Simulation summary

Ga₂Pd₉Sr [I4₁/amd]; r²SCAN; unscreened Drude ħω_p 3.97 eV; lowest principal unscreened plasma frequency 3.60 eV; Q_LSP (−ε′/ε″) at 633 nm 0.12; total solar absorptance of an opaque surface 40 %; T_vis of a 10 nm film 25 %; energy width ΔE of the hyperbolic window 0.00 eV
Ga₃Ir₂Ba [Cmcm]; r²SCAN; unscreened Drude ħω_p 3.34 eV; lowest principal unscreened plasma frequency 3.20 eV; ħω of the lowest plasmon 12.21 eV; Q_LSP (−ε′/ε″) at 633 nm 0.44; total solar absorptance of an opaque surface 43 %; T_vis of a 10 nm film 37 %